Computed values

With PET-OMAD-S (machine-learned potential), we obtain for BaCaZrSnO6 (F-43m) a volume of the unit cell (Z = 4) of 553.4 Å³.

Calculations on Zr2Hf2C3N (R-3m) with SevenNet-l3i5 (machine-learned potential) yield a volume of the unit cell (hexagonal axes, 24 atoms) of 304.9 Å³.

With r²SCAN+rVV10, we obtain for Hf2VCN2 (P3m1) a volume of the unit cell (Z = 1) of 65.07 Å³.

With r2SCAN, we obtain for CdCrF6 (R-3) a volume of the unit cell (hexagonal axes) of 319.5 Å³ and a number of atoms in the cell of 24.

Calculations on LiGdCu6O8 (P2/m) with r²SCAN+U yield a volume of the unit cell of 167.8 Å³ and a number of atoms in the cell of 16.

Calculations on Au10CoNi (I4/mmm) with PBEsol (remark: not the ground state) yield a volume of the unit cell of 382.9 Å³, a number of formula units Z of 2 and a volume per atom of 15.95 Å³.

Calculations on Y2Fe5Ni3B2 (P6mm) with r2SCAN yield a volume of the unit cell (Z = 1) of 154.7 Å³.

Calculations on BeZn3O4 (I-42m) with LDA yield a volume of the unit cell (Z = 2) of 158.2 Å³ and a volume per atom of 9.888 Å³.

With r2SCAN, we obtain for orthorhombic Ni2Si a volume of the unit cell of 127.8 Å³, a number of formula units Z of 4 and a volume per atom of 10.65 Å³.

Calculations on NaMnCuAsTe (P3m1) with r2SCAN yield a volume of the unit cell (Z = 1) of 112.8 Å³.

With PBE, we obtain for Cu2V4O11 (C2/m) a volume of the unit cell of 389.6 Å³ and a number of atoms in the cell of 34.

Calculations on Zn2VO4 (Imma) with r²SCAN+U yield a volume of the unit cell of 295.7 Å³, a number of atoms in the cell of 28 and a volume per atom of 10.56 Å³.

With HSEsol, we obtain for Ti2W2Co2CuPt (Fmmm) a volume of the unit cell of 423.8 Å³ and a number of atoms in the cell of 32.

With MACE-MPA-0 (machine-learned potential), we obtain for Zn2CuGaSe4 (Pmm2) a volume of the unit cell of 187.1 Å³ and a number of formula units Z of 1.

Calculations on 211 MAX phase Nb2AlC with PBEsol yield a volume of the unit cell (Z = 2) of 114.3 Å³.

With HSEsol, we obtain for Na3MnH6 (R-3) a volume of the unit cell (hexagonal axes) of 315.0 Å³ and a number of atoms in the cell of 30.

With SOGGA, we obtain for MoCu2Ni (P4/mmm) a volume of the unit cell (Z = 1) of 49.01 Å³.

With r²SCAN+rVV10, we obtain for V3IrGeSi3 (R3) a volume of the unit cell (hexagonal axes, 24 atoms) of 318.7 Å³.

Calculations on Nb3VSe10 (Pm) with r²SCAN+D3(BJ) yield a volume of the unit cell of 357.9 Å³, a number of atoms in the cell of 14 and a volume per atom of 25.57 Å³.

With PBEsol, we obtain for HfWZr2Si4 (Pm) a volume of the unit cell of 129.5 Å³ and a number of atoms in the cell of 8.

Calculations on SbGaSe2Te (Cm) with PBE+D3(BJ) yield a volume of the unit cell of 510.5 Å³, a number of formula units Z of 4 and a volume per atom of 25.52 Å³.

Calculations on YScIn2N4 (Cm) with PBE yield a volume of the unit cell (16 atoms) of 209.9 Å³.

Calculations on LaAu2O4 (I4_1/a) with r2SCAN yield a volume of the unit cell (Z = 4) of 395.1 Å³ and a volume per atom of 14.11 Å³.

Calculations on CsBaF3 (R3c) with r2SCAN yield a volume of the unit cell (hexagonal axes, 30 atoms) of 747.1 Å³ and a volume per atom of 24.90 Å³.